rSCAN predicts that orthorhombic Sc3GeSe2 [Immm] has a unit cell volume (Z = 2) of 246.8 Å³.
HSE06 predicts that monoclinic TlGa3O6 [Cm] has a unit cell volume (20 atoms) of 236.0 Å³.
PBEsol gives ZrTaGe2Si2 [C2] a unit cell volume of 190.9 Å³ and a number of formula units Z of 2.
r2SCAN gives tetragonal BaMg2Cu2 [I4/mmm] a unit cell volume of 235.8 Å³ and a number of atoms in the cell of 10.